{"formula": "orthorhombic Cu5CoY6", "sg": "Immm", "xc": "r²SCAN", "magnetic moment per atom [Bohr magnetons per atom]": 0.00}
{"formula": "FeSn2", "sg": "P4/mmm", "xc": "optB88-vdW", "magnetic moment per atom [Bohr magnetons per atom]": 0.60}
{"formula": "trigonal Ti2NiAg2Se6", "sg": "P-31m", "xc": "r²SCAN", "magnetic moment per atom [Bohr magnetons per atom]": 0.00}
{"formula": "BaEu2V2O8", "sg": "R-3m", "xc": "r²SCAN", "magnetic moment per atom [Bohr magnetons per atom]": 1.08}
{"formula": "orthorhombic W2VTi", "sg": "Immm", "xc": "r²SCAN", "magnetic moment per atom [Bohr magnetons per atom]": 0.00}
{"formula": "rhombohedral Bi2Se3 (bismuth(III) selenide)", "sg": "R-3m", "xc": "HSE06+D3", "magnetic moment per atom [Bohr magnetons per atom]": 0.00}
{"formula": "HfTi2AlN", "sg": "P4/mmm", "xc": "r²SCAN", "magnetic moment per atom [Bohr magnetons per atom]": 0.00}
{"formula": "monoclinic WFeS2Se2", "sg": "C2/m", "case": "on the lattice of SnWS2Se2", "xc": "HSE", "magnetic moment per atom [Bohr magnetons per atom]": 0.62}